[DFT (r2SCAN)] AsCoNi [No. 38]: theoretical density = 8.73 g/cm3, energy relative to competing phases = 112 meV/atom, cohesive energy Ec = 4.19 eV atom⁻¹, electronic DOS g(EF) = 0.34 per eV per atom
[DFT (r2SCAN)] AgBa2O5Sb [No. 65]: theoretical density = 6.67 g/cm3, cohesive energy Ec = 4.70 eV atom⁻¹
[r2SCAN+rVV10] amorphous 81.8SnO2–10.5In2O3–7.7SiO2 (mol%) (remark: a learned potential made the glass): density (d) = 6.320 g/cm3, Young's modulus = 117.596 GPa, ⟨CN_cation⟩ = 5.678, average bond length = 2.056 angstrom, energy of formation ΔEf = -1.827 eV atom⁻¹
[r2SCAN+U] CoPd2F9 [C2]: theoretical density = 4.90 g/cm3
[DFT (r2SCAN)] Zr3SiB5 [P-3m1]: theoretical density = 5.68 g/cm3, energy relative to competing phases = 111 meV/atom, cohesive energy Ec = 6.74 eV atom⁻¹, electronic DOS g(EF) = 0.15 per eV per atom
[r2SCAN+rVV10] Al4Ge3Sb4SiO24 [Cmm2]: theoretical density = 5.84 g/cm3, energy relative to competing phases = 14 meV/atom, cohesive energy Ec = 5.41 eV atom⁻¹
[DFT (r2SCAN)] LaPtZn [P-6m2]: theoretical density = 9.844 g/cm3, mean distance to the closest neighbouring atom = 2.785 angstrom, unit-cell parameter a = 4.434 angstrom, unit-cell edge length c = 3.956 angstrom, mean distance between the platinum site and the 3 closest atoms = 2.560 angstrom
[DFT (r2SCAN)] GaGe6Sb [I-42m]: theoretical density = 5.33 g/cm3, energy relative to competing phases = 65 meV/atom, cohesive energy Ec = 3.58 eV atom⁻¹